trigonal Zr<sub>2</sub>VSe<sub>3</sub>Te<sub>3</sub> (space group P3m1); PBEsol+DMFT; electronic heat capacity coefficient γ 26.541 mJ/(mol K²)
tetragonal Pd<sub>12</sub>CuAu<sub>3</sub> (space group P4/mmm); DFT (r2SCAN); energy above hull 1 meV/atom; cohesive energy 4.02 eV/atom; states at Fermi level 1.07 per eV per atom; unenhanced Sommerfeld coefficient 40.2 mJ/(mol K²); density 13.18 g/cm³; formation energy with spin-orbit coupling -0.062 eV/atom
hexagonal NbSnSe<sub>2</sub> (space group P-6m2); PBEsol+DMFT; electronic heat capacity coefficient γ 4.348 mJ/(mol K²)
CaMg2Sb2 (space group P-3m1), at 4 GPa; DFT-PBEsol; entropy at 298.15 K 167.95 J/(mol K)
monoclinic LaNiCu (space group C2/m); DFT (r2SCAN); energy above hull 15 meV/atom; cohesive energy 4.38 eV/atom; states at Fermi level 0.73 per eV per atom; unenhanced Sommerfeld coefficient 5.19 mJ/(mol K²); density 7.60 g/cm³
cubic trilithium tantalate (Li3TaO4) (space group I-43m); r²SCAN, harmonic; ratio of the lowest phonon gap's upper edge to its lower (1 if there is no gap) by r2SCAN 1.12; zero-point energy by r2SCAN 70.9 meV per atom; vibrational entropy at 298 K by r2SCAN 133.6 J/(mol K)
orthorhombic Pd<sub>2</sub>Pt<sub>8</sub>Al (space group Immm); DFT (r2SCAN); energy above hull 81 meV/atom; cohesive energy 5.41 eV/atom; states at Fermi level 0.84 per eV per atom; unenhanced Sommerfeld coefficient 21.8 mJ/(mol K²); density 17.24 g/cm³; formation energy with spin-orbit coupling -0.195 eV/atom
solid Pd<sub>2</sub>Ga; DFT (r2SCAN); volume change on forming from the elements -10.68 %; heat of formation -189.42 kJ/mol; energy above competing phases -10.05 kJ/mol; Young's modulus 134.700 GPa; bulk modulus 165.3 GPa; shear modulus 49.4 GPa
triclinic Cu<sub>2</sub>InAlSe<sub>2</sub>S<sub>2</sub> (space group P1); DFT (r2SCAN); isochoric heat capacity (50 K) 60.8 J/(mol K); isochoric heat capacity (100 K) 116.8 J/(mol K); isochoric heat capacity (200 K) 166.4 J/(mol K); isochoric heat capacity (298 K) 182.4 J/(mol K); isochoric heat capacity (600 K) 195.2 J/(mol K); isochoric heat capacity (1000 K) 197.6 J/(mol K)
orthorhombic YRu<sub>2</sub>Ge<sub>3</sub> (space group Cmcm); DFT (r2SCAN); energy above hull 103 meV/atom; cohesive energy 5.25 eV/atom; states at Fermi level 0.34 per eV per atom; unenhanced Sommerfeld coefficient 4.80 mJ/(mol K²); density 7.97 g/cm³
orthorhombic BaMg<sub>2</sub>Sb<sub>2</sub> (space group Fddd); PET-OMAD-S (machine-learned potential); lowest optical phonon at the zone centre (negative if imaginary) 43.39 cm⁻¹; mean linear thermal expansion coefficient at 300 K 13.47 10⁻⁶/K; mean Grüneisen parameter at 300 K 1.149; heat capacity at constant pressure at 300 K 120.60 J/(mol K); entropy at 298.15 K 206.70 J/(mol K)
orthorhombic Ca<sub>2</sub>RuIrGaSi (space group Pmm2); PBEsol+DMFT; electronic heat capacity coefficient γ 3.786 mJ/(mol K²)
EuZnSbF (space group P4/nmm); DFT (r2SCAN); vibrational entropy (50 K) 24.8 J/(mol K); vibrational entropy (100 K) 64.4 J/(mol K); vibrational entropy (200 K) 121.6 J/(mol K); vibrational entropy (298 K) 159.2 J/(mol K); vibrational entropy (600 K) 227.2 J/(mol K); vibrational entropy (1000 K) 278.0 J/(mol K)
Nb2WReS8 (space group Pmm2), on the lattice of Nb2WReSe8; PBEsol+DMFT; electronic heat capacity coefficient γ 21.77 mJ/(mol K²)
solid PdSn; DFT (r2SCAN); volume change on forming from the elements -8.48 %; heat of formation -111.0 kJ/mol; energy above competing phases -14.6 kJ/mol; Young's modulus 109 GPa; bulk modulus 110 GPa; shear modulus 41 GPa
trigonal LaPtAlO<sub>6</sub> (space group P312); DFT (r2SCAN); isochoric heat capacity (50 K) 30.6 J/(mol K); isochoric heat capacity (100 K) 69.3 J/(mol K); isochoric heat capacity (200 K) 132.3 J/(mol K); isochoric heat capacity (298 K) 169.2 J/(mol K); isochoric heat capacity (600 K) 207.9 J/(mol K); isochoric heat capacity (1000 K) 217.8 J/(mol K)